Within rev-vdW-DF2, Al5N3As2 in R3m (on the lattice of Ga5N3As2) is found to have a calculated energy gap of 0.00 eV.
Fm-3m Al(110) on Fm-3m Mg2Si(111) was studied in r2SCAN+rVV10 with HSE06 band edges (remark: this method failed a lab check: a barrier's change between two metals on one substrate), where its n-type barrier height equals 0.0126 eV and its p-type barrier height equals 0.525 eV.
Within DFT (r2SCAN), V6BC3 in P21/m is found to have a bare conduction-electron plasma energy Ep of 2.42 eV, a lowest principal unscreened plasma frequency of 2.29 eV, an energy of the lowest-lying plasmon of 12.02 eV, a total solar absorptance of an opaque surface of 42 %, a visible light transmission (VLT) through a 10 nm film of 19 % and a hyperbolic window width of 0.00 eV.
Mg6YCa in Amm2 was studied in DFT (r2SCAN), where its ε1 at 633 nm equals -15 and its ε″(633 nm) equals 12.
Within DFT (r2SCAN), Cs2ReF6 in Fm-3m is found to have an electron effective mass mn* (density of states) of 22 m_e, an effective DOS Nc (T = 300 K) of 2.5e+21 cm^-3, an energy difference from the first conduction band to the next with the same spin of 0.00 eV, a density-of-states mass md* for holes of 25 m_e, a valence band effective density of states Nv at room temperature of 3.2e+21 cm^-3 and an E(VB) − E(VB−1) in the spin channel of the valence-band maximum of 0.00 eV.
Sc3SnO in Pm-3m was studied in DFT (r2SCAN), where its incompressibility equals 108 GPa.
Na2YSbTe4 in P2/m was studied in PET-OMat-S (machine-learned potential), where its lowest optical phonon frequency at Γ (imaginary shown as negative) equals 40.24 1/cm.
Bi on Si's site next to interstitial C in diamond cubic Si in Fd-3m was studied in hybrid DFT (HSE06) (remark: shallow levels aren't counted), where its upper limit of the stable charge-state range equals 1 e.
Ti3Ru2Sn3 in P-62m was studied in DFT (r2SCAN), where its ε2 at 3 eV excluding the intraband (Drude) term equals 24 and its ε2 at 5 eV excluding the intraband (Drude) term equals 9.0.
Within DFT (LDA), In3GaS4Te2 in Cm (remark: doubtful) is found to have a harmonic mean of the directional hole effective masses of 2.048 m_e.
Within PET-OMat-S (machine-learned potential), Be4CdS2Se3 in Imm2 is found to have a volume per atom of 18.2 A^3/atom.
Within r2SCAN+rVV10, C4H7CuNO5 in P21/c is found to have a N-site Vzz of -6.46 ×10²¹ V/m², an electric field gradient asymmetry η at the nitrogen nucleus of 0.48, a magnitude of the N quadrupole coupling constant of 3.19 MHz, a frequency of the uppermost N NQR line of 2.77 MHz, a Cu-site Vzz of -13.3 ×10²¹ V/m² and an electric field gradient asymmetry η at the copper nucleus of 0.36.